MoScO2 (C2/c); r²SCAN+U; cell volume (Z = 4) 223.7 Å³
Ni3W (P4/mmm); GGA-PBEsol; cell volume (Z = 1) 46.91 Å³
RhCo3Ni2Pt6 (I4/mmm); GGA-PBEsol; cell volume (24 atoms) 315.4 Å³
Ta6W5Ru (Immm); HSE06; cell volume 397.2 Å³; number of atoms in the cell 24
AgPt2S3 (P-3m1); r²SCAN; cell volume (12 atoms) 224.8 Å³
ZnCd3S2Se2 (Cm); GGA-PBEsol; cell volume (16 atoms) 399.4 Å³
Mo2Gd2O7 (I4_1/a); r²SCAN+U; cell volume 559.2 Å³; number of atoms in the cell 44
double perovskite AuAgCs2Cl6 (I4/mmm); r²SCAN+D3(BJ)+SOC; cell volume 577.2 Å³; number of atoms in the cell 20
CoIrW2 (I4/mmm); vdW-DF-cx; cell volume (Z = 2) 110.6 Å³
PdS2Br6 (P-1); r²SCAN+rVV10; cell volume 254.6 Å³; number of atoms in the cell 9
AlTa (Cmmm); PET-OMat-S (machine-learned potential) (remark: doubtful: it relaxed to a cell whose proportions differ from the given one's by over 8%); cell volume (4 atoms) 67.22 Å³
Tl2NiCoCl6 (Pmc21); r²SCAN+U+rVV10; cell volume (Z = 2) 472.0 Å³
PbIrV (F-43m); mBEEF; cell volume (Z = 4) 228.2 Å³
Zn2IrAg (I-4m2); GGA-PBEsol; cell volume 114.7 Å³; number of atoms in the cell 8; volume per atom 14.34 Å³
SnAg2LaGe (I4mm); HSE06; cell volume (10 atoms) 227.9 Å³
orthorhombic KCNS; MACE-MPA-0 (machine-learned potential); cell volume (Z = 4) 355.4 Å³